Calculated properties

We ran evGW0@r2SCAN on ordered Sc₀.₅Al₀.₅N [P3m1, no. 156] and found that its calculated direct band gap is 4.901 eV.

When LiSc3Au4 [Im-3m] is calculated with PBEsol, the bulk elastic modulus is 105 GPa.